- rock-salt AgBr: HSEsol theoretical smallest valence-to-conduction band separation at the same k-point 3.75 eV [experiment: AgBr (phase not stated): smallest direct gap 4.44 eV (4.2 K, exciton peak plus binding energy, optical absorption)]
- Tl3Bi2NpTe6 [C2/m]: r2SCAN+rVV10 shifted to the HSE06 gap long-wavelength index of refraction 3.97, high-frequency relative permittivity 15.7, index of refraction n for 589 nm light 5.58, static electronic birefringence 0.062, optical birefringence at 589 nm 0.245, optical absorption edge at 1 μm⁻¹ (direct transitions only) 1.40 eV
- MgCo3Al2 [P4/mmm]: DFT-r2SCAN ρλ product along [001] 17.28 10⁻¹⁶ Ω m²
- KSnH [P21/m]: PBEsol+SOC min. optical phonon freq. at Γ (imag. as negative) 71.76 cm^-1
- film of Ni(001) on ZrO2(210) (polar orthorhombic hafnia structure): r2SCAN+rVV10 (remark: this method failed a lab check: a work of adhesion's change between two substrates) separation work 1.73 J/m2, work of adhesion (limited to the metal's work of cohesion) 1.73 J/m2, contact angle (CA) 114 degrees [experiment: Ni on ZrO2: work of adhesion 0.9 J/m² (liquid metal)]
- Pd12TaY3 [P4/mmm, No. 123]: DFT-r2SCAN unscreened Drude ħω_p 3.43 eV, lowest plasmon energy ħω_pl 9.55 eV, solar energy absorption of an opaque layer 48 %, daylight transmission at 10 nm thickness 16 %, bandwidth of hyperbolic dispersion 0.00 eV, average interband contribution to Im(ε) in the 800–2500 nm range 13
- Cu3Zr4As8 [P-4m2, No. 115]: DFT-r2SCAN (remark: metallic, and in good metals electrons carry most of the heat) B/G 2.05, compressional wave velocity 5.17 km/s, transverse wave speed cT 2.81 km/s, average sound speed v_avg 3.14 km/s, Debye temperature 358 K, minimum phonon thermal conductivity 0.88 W/m-K
- Mo3S4 [R-3, No. 148]: DFT-r2SCAN electrical resistivity at 300 K 510.0 uOhm cm
- HoS(100) grown on LaTaO4(100): r2SCAN+rVV10 d_min (film–substrate) 2.19 Å, interface dipole potential 0.29 eV
- Ba2V2O7 [P-1]: DFT-HSE06 high-frequency relative permittivity 3.27, refractive index n 1.81, Δn 0.049, R (below Eg) 0.083, αe 18.6 Å³ per formula unit
- film of Pb(001) on Nb-terminated Nb2AlC(0001) (211 MAX structure): r2SCAN+rVV10 separation work 2.57 J/m2, work of adhesion (limited to the metal's work of cohesion) 0.93 J/m2, contact angle (CA) 0 degrees, equilibrium interface separation deq 2.43 Å
- Zn3Fe [Pm-3m, No. 221]: r2SCAN+SOC Fe orbital moment for magnetization along the a axis 0.049 μ_B
- AlCaAsO [P63mc, No. 186], absolute temperature 300 K: DFT-r2SCAN cubic anharmonicity of the forces at classical thermal amplitudes as a percentage of the harmonic term 18, percentage contribution of four-phonon processes to the scattering of heat-carrying phonons 8, tunnelling contribution as a percentage of thermal conductivity 1
- Y2Co17H3 [R-3m]: DFT-r2SCAN d ln μ/d ln V of the magnetic moment μ 0.71, bulk modulus under hydrostatic loading 179 GPa
- Ga2ZnRu4Sc [P4/mmm, No. 123]: r2SCAN+SOC spin contribution to the magnetization 0.19 T
- ZnTe [F-43m], As substituting for Zn, 1 in 27: DFT-PBEsol (remark: doubtful: the moment doesn't fit the electron count, so bands are partly filled on this k-mesh) net spin magnetisation per cell 0.750 μ_B, highest spin moment of any atom 0.194 μ_B
- Cu2Ag7 [I4/mmm]: DFT-r2SCAN N(EF) 0.27 per eV per atom
- ordered PbS0.2Se0.8 [Immm, No. 71]: DFT-r2SCAN volume 28.9 A^3/atom
- CuTiHf [P4/nmm, No. 129]: DFT-r2SCAN enthalpy of formation -0.13 eV/atom
- La3IrPd2 [Cmmm]: DFT-r2SCAN N(EF) 0.54 per eV per atom
- film of Co3Fe on a-ZrO2: DFT-r2SCAN (remark: a learned potential made the glass) work function of the metal surface exposed by separating the interface 4.289 eV, unrelaxed work of adhesion 2.023 J/m2
- ZrCa2O4 [Pbam, No. 55], antisite Ca on the Zr sublattice: r2SCAN with HSE06 band edges (remark: further charges may be stable) zero-phonon line for electron capture in charge state -1 3.75 eV, E_rel (e⁻ capture at q = -1) 0.89 eV, average phonon energy ⟨ħω⟩ for electron trapping at a defect of charge -1 56 meV, lower-bound Huang-Rhys factor for capture of an electron by the defect with charge -1 15.9, classical energy barrier to non-radiative electron capture by the defect in charge state -1 2.32 eV, emission maximum assuming radiative electron capture by a center of charge -1 2.87 eV
- CdAg4Ge2S7 [Cc, No. 9]: DFT-r2SCAN formation energy relative to the convex hull 4 meV per atom, E_coh 3.31 eV/atom, calculated density 4.78 g cm⁻³
- InAu2Sr [P63/mmc, No. 194]: DFT-r2SCAN color coordinate L* 81, a* coordinate in CIELAB color space 7, color parameter b* 9, chroma C* 11
- Al3Pt5 [Cmmm, No. 65]: TM density of states within about 0.2 eV of the Fermi energy 0.310 states/eV per atom
- ZrCu2Cd [Fm-3m]: DFT-r2SCAN K0 127 GPa
- AlIn3P3N [Pmm2, No. 25]: DFT-HSE06 (remark: without LO-TO splitting) highest phonon wavenumber at q = 0 (without LO–TO splitting) 500 cm^-1
- CrSr2O2Cl2 [I4/mmm, No. 139]: DFT-PBEsol (remark: not the ground state) min. optical phonon freq. at Γ (imag. as negative) 92.10 cm^-1
- Pd2Ru2YGd [Imm2, No. 44], 1/1 superlattice: DFT-r2SCAN density of states within about 0.4 eV of the Fermi energy 0.646 states/eV per atom, spin polarisation in the vicinity of the Fermi level 3.68 %, highest spin moment of any atom 6.861 μ_B
- MnTa5(001) slab [P4/mmm, No. 123], Ta termination above Ta and Mn: DFT-r2SCAN vacuum work function 4.34 eV
- Cu7Zr2 [C2/m, No. 12]: DFT-r2SCAN real part of the dielectric constant at a wavelength of 633 nm -7.0, ε2 at 633 nm 17
- Mg2CaRb3F9 [P-3m1, No. 164]: DFT-r2SCAN number of electrons in occupied 4p states per Rb atom 6.0, normalized first moment of the occupied Rb 4p projected density of states about the VBM -6.61 eV, number of electrons in occupied 2p states per F atom 5.8, normalized first moment of the occupied F 2p projected density of states about the VBM -0.96 eV